DFT results

Cu2ZnBr4 [P-42m], at 3 GPa | PBEsol+D3(BJ)-ATM | wavenumber of the lowest-lying optical phonon at the Brillouin zone centre (negative if imaginary): 42.30 cm-1
SSeTlY [P-6m2], [0001] axis strained uniaxially by -1.2% | LC-ωPBE | wavenumber of the lowest-lying optical phonon at the Brillouin zone centre (negative if imaginary): 34.56 cm-1
AlBCu2Se4 [I-4] | GGA-PBEsol | wavenumber of the lowest-lying optical phonon at the Brillouin zone centre (negative if imaginary): 66.40 cm-1
Cl2GeSeSr4 [P2/m] | GGA-PBEsol | wavenumber of the lowest-lying optical phonon at the Brillouin zone centre (negative if imaginary): 50.23 cm-1 | reflectivity at 589 nm: 24.87 % | 589 nm refractive index: 2.565 | extinction coefficient at 589 nm: 0.973 | 193 nm refractive index: 1.932 | extinction coefficient at 193 nm: 1.081
Sn2PbSi5 (tin lead silicide) [Cmm2] | r²SCAN (remark: metallic, and in good metals electrons carry most of the heat; the lattice part leaves out scattering by electrons, so may be too high) | wavenumber of the lowest-lying optical phonon at the Brillouin zone centre (negative if imaginary): 48.20 cm-1 | average lattice thermal conductivity at 300 K: 17.19 W/(m K) | κl,avg (300 K, no isotope scattering): 17.91 W/(m K)
CN2Nb4Si [Pmm2] | PET-OMat-S (machine-learned potential) | wavenumber of the lowest-lying optical phonon at the Brillouin zone centre (negative if imaginary): 110.4 cm-1
KBeSb [P-6m2] | GGA-PBEsol | wavenumber of the lowest-lying optical phonon at the Brillouin zone centre (negative if imaginary): 93.18 cm-1
Hg3S2Se [Immm] | MACE-MPA-0 (machine-learned potential) | wavenumber of the lowest-lying optical phonon at the Brillouin zone centre (negative if imaginary): -31.80 cm-1
RbNa2AuO2 (rubidium sodium gold oxide) [Pnnm] | GGA-PBEsol | wavenumber of the lowest-lying optical phonon at the Brillouin zone centre (negative if imaginary): 39.65 cm-1
intermetallic ZrRhAu2 [P4/mmm] | PET-OMat-S (machine-learned potential) | wavenumber of the lowest-lying optical phonon at the Brillouin zone centre (negative if imaginary): 69.13 cm-1
ordered SnS0.5Se1.5 [P-3m1] | r2SCAN+rVV10 | wavenumber of the lowest-lying optical phonon at the Brillouin zone centre (negative if imaginary): 62.77 cm-1
Sn5S2Te3 [Cm], +2% biaxial strain in the (001) plane | r²SCAN | wavenumber of the lowest-lying optical phonon at the Brillouin zone centre (negative if imaginary): 32.81 cm-1
Sr5MgS6 (strontium magnesium sulfide) [C2/m], +2.4% [010] uniaxial strain, lateral dimensions fixed | HSE | wavenumber of the lowest-lying optical phonon at the Brillouin zone centre (negative if imaginary): 41.63 cm-1
Na2ScBiS4 (sodium scandium bismuth sulfide) [P2/m] | r2SCAN+D3(BJ)-ATM | wavenumber of the lowest-lying optical phonon at the Brillouin zone centre (negative if imaginary): 76.76 cm-1 | one-third of the trace of the high-frequency dielectric tensor: 6.479 | directionally averaged long-wavelength refractive index: 2.546
intermetallic Co2NiAl2 [R3m] | r²SCAN | wavenumber of the lowest-lying optical phonon at the Brillouin zone centre (negative if imaginary): 165.5 cm-1
rhombohedral Bi2Te3 [R-3m], +3% uniaxial strain along [11-20] | rVV10 | wavenumber of the lowest-lying optical phonon at the Brillouin zone centre (negative if imaginary): 37.49 cm-1
intermetallic CaMg2Ga4 [I4/mmm] | HSE | wavenumber of the lowest-lying optical phonon at the Brillouin zone centre (negative if imaginary): 35.45 cm-1
ordered Ga0.5Al0.5P [R-3m], ε_biax = +2% in the (0001) plane | GFN1-xTB (tight binding) | wavenumber of the lowest-lying optical phonon at the Brillouin zone centre (negative if imaginary): 49.94 cm-1
intermetallic Sr2MgAl [P4mm] | GGA-PBEsol | wavenumber of the lowest-lying optical phonon at the Brillouin zone centre (negative if imaginary): 55.16 cm-1
intermetallic PtPb2 [Fm-3m], using the PtIn2 cell parameters | SOGGA | wavenumber of the lowest-lying optical phonon at the Brillouin zone centre (negative if imaginary): 132.9 cm-1
WCrB2 (tungsten chromium boride) [Amm2] | GGA-PBEsol | wavenumber of the lowest-lying optical phonon at the Brillouin zone centre (negative if imaginary): 226.6 cm-1
HRbS [P2_1/m] | GGA-PBEsol | wavenumber of the lowest-lying optical phonon at the Brillouin zone centre (negative if imaginary): 29.82 cm-1 | one-third of the trace of the high-frequency dielectric tensor: 2.915 | directionally averaged long-wavelength refractive index: 1.707
Cd2Ta2O7 (cadmium tantalum oxide) [Fd-3m] | r2SCAN+D3(BJ)-ATM | wavenumber of the lowest-lying optical phonon at the Brillouin zone centre (negative if imaginary): 43.32 cm-1 | one-third of the trace of the high-frequency dielectric tensor: 5.148 | directionally averaged long-wavelength refractive index: 2.269 | linear birefringence (e-ray index minus o-ray index): 0.000
intermetallic ScPdAuZn [F-43m] | GGA-PBEsol | wavenumber of the lowest-lying optical phonon at the Brillouin zone centre (negative if imaginary): 86.82 cm-1